Formula  Symmetry  Theory  Remark  Magnetic moment [μB per formula unit]
monoclinic Cs2CrTiCl6  #5  r2SCAN+U  -  0.00
tetragonal FeRh2Ag  #123  DFT-PBEsol  not the ground state  1.87
orthorhombic Ag3Co5  #25  DFT-PBEsol  another spin order may be lower  8.42
tetragonal tungsten(VI) dioxydiiodide  #139  rev-vdW-DF2  -  0.00
rhombohedral Co3GeSnS2  #166  DFT (LDA)  doubtful: the smearing may have much effect on the result  0.00
monoclinic CdMnTe2  #8  WC  -  0.00
monoclinic vanadium phosphorus trisulfide  #12  DFT-r2SCAN  -  0.00
orthorhombic Zr2Pb  #62  DFT-r2SCAN  -  0.00
orthorhombic BaGeH  #63  r2SCAN+rVV10  -  0.00
tetragonal Rh2VSn  #139  DFT-PBE  -  1.26
triclinic Fe4GaZn  #2  BEEF-vdW  another spin order may be lower  9.01
monoclinic BaFeSO  #11  HSEsol  -  0.00
RbFeGeO4  Pnma  DFT-r2SCAN  -  0.00
hexagonal ThRuInH2  #194  DFT-PBEsol  -  0.00
Co5Ge3  P63/mcm  r2SCAN+rVV10  another spin order may be lower  5.29
tetragonal MnFe2Ni  #139  DFT-r2SCAN  -  9.21
hexagonal Hf3Ni2PtAl3  #189  DFT-r2SCAN  -  0.00
orthorhombic barium bromide iodide  #62  r2SCAN+rVV10  -  0.00
monoclinic Hf4C3  #12  DFT-r2SCAN  -  0.00
IrCuSi2  P-3m1  DFT-r2SCAN  -  0.00
cubic Mg7V  #225  WC  not the ground state  2.76
lacunar spinel GaV4Se8  #216  rVV10  -  5.00
trigonal Tl2ReO3F3  #156  r2SCAN+rVV10  -  0.00
trigonal CaZn2Al2Ge2  #164  DFT-r2SCAN  -  0.00
tetragonal Sr3Co2O4Cl2  #139  DFT (LDA)  other calculations of this phase find no net moment  4.26
orthorhombic Ba2IrO3N  #71  DFT-r2SCAN  -  0.00
orthorhombic ThMn2SiC  #63  DFT-r2SCAN  -  0.00
Ba4MnNbO9  P2  r2SCAN+U  -  0.00
hexagonal Mn3Ge  P63/mmc  B3LYP  -  4.14
trigonal K2Pb2Si2O7  #147  DFT-PBE  -  0.00
rhombohedral LiBe(CO3)F  #146  DFT-HSE06  -  0.00
Fe3Pd4  I4/mmm  DFT-r2SCAN  -  10.78